Task: estimate the G₀W₀@r2SCAN result for Ni3MnO6 [R3, #146] (start: r²SCAN).
Answer: G0W0 quasiparticle band gap (r2SCAN starting point) 1.54 eV, spin-conserving E_g^dir (G0W0/r²SCAN) 1.57 eV, CBM spin splitting (G0W0, r²SCAN starting point) 0.16 eV and quasiparticle spin splitting of the VB edge in r²SCAN-based G_0W_0 0.00 eV